{"compound": "ScHf2Pt3", "space_group": "Pmmn", "method": "r2SCAN", "V_zz(Sc) [×10²¹ V/m²]": 1.14, "Sc-site field-gradient asymmetry parameter": 0.88, "magnitude of e²qQ/h at the Sc site [MHz]": 6.09, "highest-frequency Sc NQR line [MHz]": 1.20}
{"compound": "C7H9BO3", "space_group": "P21/c", "method": "r²SCAN+rVV10", "V_zz(B) [×10²¹ V/m²]": 3.06, "B-site field-gradient asymmetry parameter": 0.47, "magnitude of e²qQ/h at the B site [MHz]": 3.00, "highest-frequency B NQR line [MHz]": 1.55}
{"compound": "CrAl3S6", "space_group": "R3", "method": "r2SCAN", "V_zz(Cr) [×10²¹ V/m²]": 0.39, "Cr-site field-gradient asymmetry parameter": 0.01, "magnitude of e²qQ/h at the Cr site [MHz]": 1.42, "highest-frequency Cr NQR line [MHz]": 0.708}
{"compound": "AgZrMgSc", "space_group": "P4mm", "method": "r2SCAN", "V_zz(Ag) [×10²¹ V/m²]": -3.84, "Ag-site field-gradient asymmetry parameter": 0.00}
{"compound": "Zn2Ir3Mg3B", "space_group": "P-62m", "method": "r2SCAN", "V_zz(Mg) [×10²¹ V/m²]": -0.57, "Mg-site field-gradient asymmetry parameter": 0.20, "magnitude of e²qQ/h at the Mg site [MHz]": 2.75, "highest-frequency Mg NQR line [MHz]": 0.819, "V_zz(Zn) [×10²¹ V/m²]": 12.4, "Zn-site field-gradient asymmetry parameter": 0.00}
{"compound": "La4TeSeS2", "space_group": "P2/m", "method": "r²SCAN+rVV10", "V_zz(Te) [×10²¹ V/m²]": 1.17, "Te-site field-gradient asymmetry parameter": 0.78, "V_zz(Se) [×10²¹ V/m²]": 0.82, "Se-site field-gradient asymmetry parameter": 0.74}
{"compound": "LaCu2AlS4", "space_group": "I222", "method": "r2SCAN", "V_zz(La) [×10²¹ V/m²]": 3.77, "La-site field-gradient asymmetry parameter": 0.51, "magnitude of e²qQ/h at the La site [MHz]": 18.8, "highest-frequency La NQR line [MHz]": 3.92, "V_zz(Cu) [×10²¹ V/m²]": -7.71, "Cu-site field-gradient asymmetry parameter": 0.59}
{"compound": "AgAc3SiS7", "space_group": "P63", "method": "r2SCAN", "V_zz(Ag) [×10²¹ V/m²]": 16.2, "Ag-site field-gradient asymmetry parameter": 0.00, "V_zz(Ac) [×10²¹ V/m²]": 17.2, "Ac-site field-gradient asymmetry parameter": 0.95, "V_zz(Si) [×10²¹ V/m²]": -0.92, "Si-site field-gradient asymmetry parameter": 0.00}
{"compound": "PaHTeSe", "space_group": "R3m", "method": "r²SCAN+rVV10", "V_zz(Pa) [×10²¹ V/m²]": 15.8, "Pa-site field-gradient asymmetry parameter": 0.00, "V_zz(H) [×10²¹ V/m²]": -0.52, "H-site field-gradient asymmetry parameter": 0.00, "magnitude of e²qQ/h at the H site [MHz]": 0.036, "highest-frequency H NQR line [MHz]": 0.027}
{"compound": "CaIn2O4", "space_group": "Cmcm", "method": "r2SCAN", "V_zz(Ca) [×10²¹ V/m²]": 3.50, "Ca-site field-gradient asymmetry parameter": 0.52, "magnitude of e²qQ/h at the Ca site [MHz]": 3.45, "highest-frequency Ca NQR line [MHz]": 0.719, "V_zz(In) [×10²¹ V/m²]": -10.6, "In-site field-gradient asymmetry parameter": 0.27}
{"compound": "Ru3ScC", "space_group": "Pm-3m", "method": "r2SCAN", "V_zz(Sc) [×10²¹ V/m²]": 0.00, "V_zz(Ru) [×10²¹ V/m²]": -7.55, "Ru-site field-gradient asymmetry parameter": 0.00, "magnitude of e²qQ/h at the Ru site [MHz]": 84.0, "highest-frequency Ru NQR line [MHz]": 25.2, "V_zz(C) [×10²¹ V/m²]": 0.00}
{"compound": "MnPuF6·3H2O", "space_group": "Cc", "method": "r²SCAN+U", "V_zz(Mn) [×10²¹ V/m²]": 2.82, "Mn-site field-gradient asymmetry parameter": 0.17, "magnitude of e²qQ/h at the Mn site [MHz]": 22.5, "highest-frequency Mn NQR line [MHz]": 6.70}
{"compound": "Co2Ba2As2N", "space_group": "P-1", "method": "r2SCAN", "V_zz(Ba) [×10²¹ V/m²]": 3.60, "Ba-site field-gradient asymmetry parameter": 0.93, "magnitude of e²qQ/h at the Ba site [MHz]": 20.5, "highest-frequency Ba NQR line [MHz]": 11.7, "V_zz(Co) [×10²¹ V/m²]": 4.58, "Co-site field-gradient asymmetry parameter": 0.29}
{"compound": "Ba2Te3", "space_group": "P-1", "method": "r²SCAN+rVV10", "V_zz(Ba) [×10²¹ V/m²]": 5.47, "Ba-site field-gradient asymmetry parameter": 0.24, "magnitude of e²qQ/h at the Ba site [MHz]": 31.2, "highest-frequency Ba NQR line [MHz]": 15.8}
{"compound": "AuMnRbS2", "space_group": "Cmme", "method": "r²SCAN+rVV10", "V_zz(Rb) [×10²¹ V/m²]": -1.33, "Rb-site field-gradient asymmetry parameter": 0.20, "magnitude of e²qQ/h at the Rb site [MHz]": 4.30, "highest-frequency Rb NQR line [MHz]": 2.16, "V_zz(Mn) [×10²¹ V/m²]": 3.78}
{"compound": "CsCuPaTe4", "space_group": "P21/m", "method": "r²SCAN+rVV10", "V_zz(Cs) [×10²¹ V/m²]": 3.61, "Cs-site field-gradient asymmetry parameter": 0.14, "magnitude of e²qQ/h at the Cs site [MHz]": 0.299, "highest-frequency Cs NQR line [MHz]": 0.064, "V_zz(Cu) [×10²¹ V/m²]": -3.24, "Cu-site field-gradient asymmetry parameter": 0.42}
{"compound": "YLaS2", "space_group": "P4/mmm", "method": "r2SCAN", "V_zz(La) [×10²¹ V/m²]": 0.23, "La-site field-gradient asymmetry parameter": 0.00, "magnitude of e²qQ/h at the La site [MHz]": 1.14, "highest-frequency La NQR line [MHz]": 0.244, "V_zz(Y) [×10²¹ V/m²]": -0.64, "Y-site field-gradient asymmetry parameter": 0.00}
{"compound": "Zr3Sc", "space_group": "Imm2", "method": "r2SCAN", "V_zz(Sc) [×10²¹ V/m²]": 1.77, "Sc-site field-gradient asymmetry parameter": 0.79, "magnitude of e²qQ/h at the Sc site [MHz]": 9.40, "highest-frequency Sc NQR line [MHz]": 1.88}
{"compound": "YNiSn2", "space_group": "Immm", "method": "r2SCAN", "V_zz(Ni) [×10²¹ V/m²]": 1.70, "Ni-site field-gradient asymmetry parameter": 0.80, "magnitude of e²qQ/h at the Ni site [MHz]": 6.66, "highest-frequency Ni NQR line [MHz]": 3.67}
{"compound": "Na2RhH2F8", "space_group": "C2/m", "method": "r2SCAN", "V_zz(Na) [×10²¹ V/m²]": 0.37, "Na-site field-gradient asymmetry parameter": 0.43, "magnitude of e²qQ/h at the Na site [MHz]": 0.941, "highest-frequency Na NQR line [MHz]": 0.485, "V_zz(Rh) [×10²¹ V/m²]": -21.4, "Rh-site field-gradient asymmetry parameter": 0.00}
{"compound": "Pt2IrBa6", "space_group": "R-3", "method": "r2SCAN", "V_zz(Ba) [×10²¹ V/m²]": -5.06, "Ba-site field-gradient asymmetry parameter": 0.62, "magnitude of e²qQ/h at the Ba site [MHz]": 28.9, "highest-frequency Ba NQR line [MHz]": 15.3}
{"compound": "ZrMg6Y", "space_group": "P4/mmm", "method": "r2SCAN", "V_zz(Y) [×10²¹ V/m²]": 1.12, "Y-site field-gradient asymmetry parameter": 0.00, "V_zz(Zr) [×10²¹ V/m²]": -3.57, "Zr-site field-gradient asymmetry parameter": 0.00, "magnitude of e²qQ/h at the Zr site [MHz]": 15.2, "highest-frequency Zr NQR line [MHz]": 4.56}
{"compound": "UCuRbS3", "space_group": "Cmcm", "method": "r2SCAN", "V_zz(Rb) [×10²¹ V/m²]": 2.15, "Rb-site field-gradient asymmetry parameter": 0.98, "magnitude of e²qQ/h at the Rb site [MHz]": 6.95, "highest-frequency Rb NQR line [MHz]": 3.99, "V_zz(Cu) [×10²¹ V/m²]": -0.86, "Cu-site field-gradient asymmetry parameter": 0.47}
{"compound": "EuSi(PO4)2", "space_group": "C2/m", "method": "r2SCAN", "V_zz(P) [×10²¹ V/m²]": -2.81, "P-site field-gradient asymmetry parameter": 0.01}
{"compound": "NiAg4F6", "space_group": "P4/mnc", "method": "r²SCAN+U", "V_zz(Ag) [×10²¹ V/m²]": -4.66, "Ag-site field-gradient asymmetry parameter": 0.56, "V_zz(Ni) [×10²¹ V/m²]": -2.47, "Ni-site field-gradient asymmetry parameter": 0.00, "magnitude of e²qQ/h at the Ni site [MHz]": 9.68, "highest-frequency Ni NQR line [MHz]": 4.84}
{"compound": "Mn3Ni2Si", "space_group": "Fd-3m", "method": "r2SCAN", "V_zz(Mn) [×10²¹ V/m²]": -4.33, "Mn-site field-gradient asymmetry parameter": 0.40, "magnitude of e²qQ/h at the Mn site [MHz]": 34.6, "highest-frequency Mn NQR line [MHz]": 10.1, "V_zz(Ni) [×10²¹ V/m²]": -2.83, "Ni-site field-gradient asymmetry parameter": 0.01}
{"compound": "CaIrIn6", "space_group": "P4/mmm", "method": "r2SCAN", "V_zz(Ca) [×10²¹ V/m²]": 1.99, "Ca-site field-gradient asymmetry parameter": 0.00, "magnitude of e²qQ/h at the Ca site [MHz]": 1.96, "highest-frequency Ca NQR line [MHz]": 0.420}
{"compound": "BiLa4Te2S", "space_group": "P2/m", "method": "r²SCAN+rVV10", "V_zz(Bi) [×10²¹ V/m²]": 2.19, "Bi-site field-gradient asymmetry parameter": 0.01, "magnitude of e²qQ/h at the Bi site [MHz]": 22.3, "highest-frequency Bi NQR line [MHz]": 3.72, "V_zz(S) [×10²¹ V/m²]": -0.59, "S-site field-gradient asymmetry parameter": 0.04}
{"compound": "MgHfIr4Zn2", "space_group": "P4/mmm", "method": "r2SCAN", "V_zz(Mg) [×10²¹ V/m²]": 0.17, "Mg-site field-gradient asymmetry parameter": 0.00, "magnitude of e²qQ/h at the Mg site [MHz]": 0.812, "highest-frequency Mg NQR line [MHz]": 0.244, "Hf-site field-gradient asymmetry parameter": 0.00}
{"compound": "Cu4CaSr2O8", "space_group": "Cmmm", "method": "r2SCAN", "V_zz(Sr) [×10²¹ V/m²]": 4.12, "Sr-site field-gradient asymmetry parameter": 0.49, "magnitude of e²qQ/h at the Sr site [MHz]": 30.4, "highest-frequency Sr NQR line [MHz]": 4.97, "V_zz(Ca) [×10²¹ V/m²]": -2.12, "Ca-site field-gradient asymmetry parameter": 0.08}
{"compound": "RbLi2(OH)3", "space_group": "P21/m", "method": "r2SCAN", "V_zz(Rb) [×10²¹ V/m²]": 0.97, "Rb-site field-gradient asymmetry parameter": 0.48, "magnitude of e²qQ/h at the Rb site [MHz]": 3.12, "highest-frequency Rb NQR line [MHz]": 1.62, "V_zz(Li) [×10²¹ V/m²]": 0.12, "Li-site field-gradient asymmetry parameter": 0.98}
{"compound": "Ga2Co15Nd2", "space_group": "R-3m", "method": "r2SCAN", "V_zz(Ga) [×10²¹ V/m²]": 1.69, "Ga-site field-gradient asymmetry parameter": 0.00, "magnitude of e²qQ/h at the Ga site [MHz]": 6.98, "highest-frequency Ga NQR line [MHz]": 3.49}